CaZn₂N₂ in #164, temperature: 300 | self-consistent phonons (a learned potential corrected by r2SCAN, on DFT's structure as the potential relaxed it when warm) | lowest static mode wavenumber in the superlattice at room temperature from SCPH using an r2SCAN-corrected machine-learned force field: 53 cm⁻¹ | static frequency of the softest cell-doubling mode at room temperature (SCPH, r2SCAN-corrected potential): 90 cm⁻¹ | static SCPH frequency of the lowest zone-center optical mode at room temperature using an r2SCAN-corrected MLIP: 151 cm⁻¹ | σ^A (300 K, SCPH, r²SCAN-corrected ML potential): 0.24 | volume at room temperature from SCPH with an r2SCAN-corrected machine-learned potential: 12.43 Å^3/atom | vibrational free energy at room temperature from SCPH with an r2SCAN-corrected potential: 22.1 meV/atom